First-principles data

According to DFT-r2SCAN, rhombohedral GaYO<sub>3</sub> [R3c, no. 161] has a mass density of 6.094 g/cc, an average nearest-neighbor distance of 2.007 Å, a lattice parameter along the a axis of 5.411 Å, a unit-cell edge length c of 13.32 Å, a mean interatomic distance between gallium and its 6 nearest neighbouring atoms of 1.989 Å and a mean interatomic distance between yttrium and its 6 nearest neighbouring atoms of 2.325 Å.
According to r2SCAN+U+rVV10, triclinic Ni<sub>16</sub>O<sub>17</sub>H<sub>2</sub> [P-1, no. 2] has a mass density of 6.51 g/cc and a formation energy ΔE<sub>cp</sub> relative to the most competing phases of 39 meV/atom.
At the r2SCAN+rVV10 level, melt-quenched amorphous Bi<sub>2</sub>O<sub>3</sub>–Al<sub>2</sub>O<sub>3</sub>–TeO<sub>2</sub> (24 mol% Bi<sub>2</sub>O<sub>3</sub>, 13 mol% Al<sub>2</sub>O<sub>3</sub>, 63 mol% TeO<sub>2</sub>) (remark: a learned potential made the glass) shows a ρ of 6.28 g/cc.
According to vdW-DF-cx, monoclinic Hf<sub>8</sub>GeTe<sub>7</sub>Se<sub>32</sub> [C2/m, no. 12] has a mass density of 6.62 g/cc and a formation energy ΔE<sub>cp</sub> relative to the most competing phases of 55 meV/atom.
At the DFT-r2SCAN level, hexagonal GaZr<sub>4</sub>C<sub>3</sub> [P6<sub>3</sub>/mmc, no. 194] shows a mass density of 6.48 g/cc, a formation energy ΔE<sub>cp</sub> relative to the most competing phases of -3 meV/atom, a cohesion energy of 7.00 eV per atom and a DOS at E<sub>F</sub> of 0.18 per eV per atom.
According to r2SCAN+rVV10, melt-quenched amorphous Ta<sub>2</sub>O<sub>5</sub>–TiO<sub>2</sub>–GeO<sub>2</sub> (61.3 mol% Ta<sub>2</sub>O<sub>5</sub>, 22.6 mol% TiO<sub>2</sub>, 16.1 mol% GeO<sub>2</sub>) (remark: a learned potential made the glass) has a ρ of 7.021 g/cc, a Young's modulus E of 106.753 GPa, a mean cation coordination number of 5.586, an average bond length of 1.948 Å and a formation energy per atom (E<sub>form</sub>) of -2.936 eV per atom.
At the DFT-PBEsol level, tetragonal Ca<sub>12</sub>Si<sub>3</sub>O<sub>20</sub>H<sub>4</sub> [P-42c, no. 112] shows a mass density of 3.16 g/cc.
According to DFT-r2SCAN, hexagonal SnPt<sub>2</sub>Sc<sub>4</sub> [P6<sub>3</sub>/mmc, no. 194] has a mass density of 8.07 g/cc.
According to r2SCAN+rVV10, amorphous Si63Al15Sr12Li10 oxide (remark: a learned potential made the glass) has a ρ of 2.60 g/cc.
At the r2SCAN+rVV10 level, amorphous Hf60Ta40 oxide (remark: a learned potential made the glass) shows a ρ of 8.631 g/cc, a Young's modulus E of 129.920 GPa, a mean cation coordination number of 6.138, an average bond length of 2.062 Å and a formation energy per atom (E<sub>form</sub>) of -3.425 eV per atom.
According to rev-vdW-DF2, CuPN2 [I-42d] has a mass density of 5.26 g/cc and a formation energy ΔE<sub>cp</sub> relative to the most competing phases of -14 meV/atom.
At the r2SCAN+rVV10 level, melt-quenched amorphous Ge<sub>25</sub>P<sub>6</sub>Se<sub>69</sub> (at.%) (remark: a learned potential made the glass) shows a ρ of 4.040 g/cc, a Young's modulus E of 13.764 GPa, a mean coordination of 2.563, an average bond length of 2.365 Å and a formation energy per atom (E<sub>form</sub>) of -0.149 eV per atom.